Sc$_8$Ni$_2$Ag [No. 12] by r2SCAN meta-GGA → Sc 3d orbital occupancy per atom 1.9, DOS-weighted average of E − E$_F$ over occupied Sc 3d states -1.25 eV, Ni 3d orbital occupancy per atom 8.8, DOS-weighted average of E − E$_F$ over occupied Ni 3d states -2.36 eV, Ag 4d orbital occupancy per atom 9.8, DOS-weighted average of E − E$_F$ over occupied Ag 4d states -5.03 eV
CaLaMg4Ir2 [Amm2] by r2SCAN meta-GGA → La 5d orbital occupancy per atom 2.6, DOS-weighted average of E − E$_F$ over occupied La 5d states -2.23 eV, La 4f orbital occupancy per atom 0.2, DOS-weighted average of E − E$_F$ over occupied La 4f states -1.76 eV, Ir 5d orbital occupancy per atom 8.7, DOS-weighted average of E − E$_F$ over occupied Ir 5d states -2.23 eV
Au$_2$InSb [No. 187] by r2SCAN meta-GGA → Au 5d orbital occupancy per atom 9.6, DOS-weighted average of E − E$_F$ over occupied Au 5d states -5.15 eV, In 5s orbital occupancy per atom 1.4, DOS-weighted average of E − E$_F$ over occupied In 5s states -5.51 eV, In 5p orbital occupancy per atom 2.0, DOS-weighted average of E − E$_F$ over occupied In 5p states -3.82 eV
C$_{10}$H$_{24}$GaN$_3$ [No. 2] by r2SCAN+rVV10 → Ga 4p orbital occupancy per atom 1.3, occupied Ga 4p band centre relative to the VBM -2.12 eV, C 2p orbital occupancy per atom 3.1, occupied C 2p band centre relative to the VBM -5.01 eV